First-principles data

Calculations on tetragonal Ti₂Ni₂Ga (P4₂/mnm) with r2SCAN yield a reflectance at a wavelength of 450 nm of 56 %, a reflectance at a wavelength of 550 nm of 59 %, a reflectance at a wavelength of 633 nm of 62 % and a reflectance at a wavelength of 650 nm of 62 %. Calculations on monoclinic CeAgP₄O₁₂ (P2₁/c) with r2SCAN+U yield an electron DOS mass mde of 35 m₀, an effective density of states in the conduction band at room temperature of 5.1e+21 per cm³, a separation between the lowest conduction band and the next one of the same spin of 0.00 eV, a ΔE from CBM to opposite-spin CBM of 0.60 eV, a hole DOS mass mdh of 21 m₀ and a valence band effective density of states Nv at room temperature of 2.5e+21 per cm³. Calculations on rhombohedral Sc₂PC (R-3m) with LDA yield a N(E) within ~0.2 eV of EF of 0.313 states/eV per atom and a Fermi velocity averaged over the Fermi surface of 6.195 10⁵ m/s. With r2SCAN, we obtain for the (211) cubic Sc₄Ir₇Ge₆ surface (Im-3m) a work function Φ of 4.25 eV.